| Crystal | Space group | Method | Remark | Result |
|---|---|---|---|---|
| Al₂Li₃ | #166 | rev-vdW-DF2 | - | unit cell volume (hexagonal axes, Z = 3) 240.3 Å³ |
| Pb₂SbVO₆ | #25 | SevenNet-0 (machine-learned potential) | - | volume of the conventional unit cell 134.8 Å³; number of atoms in the cell 10; volume per atom 13.48 Å³ |
| NH₄SbF₆ | #15 | r2SCAN+rVV10 | - | cell volume (Z = 4) 487.2 Å³; volume per atom 10.15 Å³ |
| Ni₂MnY₂ | #64 | r2SCAN | - | unit cell volume (Z = 4) 378.2 Å³ |
| HAlSeO₅ | #15 | r2SCAN | - | unit cell volume (Z = 4) 334.5 Å³ |
| In₇Pd₄Y₃ | #12 | r2SCAN | - | volume of the conventional unit cell (Z = 2) 611.0 Å³ |
| NaCl-type barium selenide | - | vdW-DF-C09 | - | conventional cell volume (8 atoms) 283.1 Å³; volume per atom 35.39 Å³ |
| ZnPtNi₄ | #65 | r2SCAN | - | cell volume V (Z = 2) 141.7 Å³ |
| Ca₄AsI₅ | #139 | LDA | - | cell volume 738.4 Å³; number of formula units Z 2; volume per atom 36.92 Å³ |
| AlCrGeSe5 | P-1 | r2SCAN+rVV10 | - | volume of the unit cell 816.3 Å³; number of atoms in the cell 32 |
| SnTi₃ | #221 | PBEsol | - | unit cell volume 69.41 Å³; number of atoms in the cell 4 |
| BiHf₂As | #166 | AM05 | - | unit cell volume (hexagonal axes) 267.8 Å³; number of atoms in the cell 12 |
| Au₂CuPt₆La₃ | #12 | HSE06 | - | unit cell volume (Z = 2) 458.6 Å³; volume per atom 19.11 Å³ |
| MgCd2Hg2Te5 | R3m | PET-OMat-S+D3(BJ) (machine-learned potential) | - | conventional cell volume (hexagonal axes) 1036 Å³; number of formula units Z 3; volume per atom 34.55 Å³ |
| CdNaRb₂F₆ | #225 | r2SCAN | - | unit cell volume 658.4 Å³; number of atoms in the cell 40 |
| In₂Cu₉Ge | #123 | HSE06 | - | unit cell volume (12 atoms) 165.2 Å³; volume per atom 13.77 Å³ |
| B2 ZrCo | #221 | MS-B86bl | not the ground state | unit cell volume (2 atoms) 32.87 Å³ |
| CuNi₂Ir | #123 | MACE-MPA-0 (machine-learned potential) | - | cell volume V 48.26 Å³; number of formula units Z 1 |
| Sr2SnTe3 | P-3m1 | HSE06 | - | volume of the conventional unit cell 216.0 Å³; number of formula units Z 1 |
| ZnCdSSe | #6 | r2SCAN+D3(BJ) | - | unit-cell volume 188.3 Å³; number of formula units Z 2; volume per atom 23.54 Å³ |
| Ba₅Te₄Se | #87 | r2SCAN+rVV10 | - | unit cell volume 834.8 Å³; number of formula units Z 2 |
| Pb₃TlCa₄ | #229 | PBEsol | - | unit cell volume 462.2 Å³; number of formula units Z 2 |
| BiNbTi₂ | #123 | PET-OMat-S (machine-learned potential) | - | unit cell volume (4 atoms) 76.86 Å³ |
| RuMnP₄ | #10 | PBEsol | - | cell volume 81.74 Å³; number of atoms in the cell 6 |